Task: estimate the r²SCAN result for rhombohedral Ti₂Fe₂Co₂InSn [R3̄m].
Answer: V/N 14.2 Å³ per atom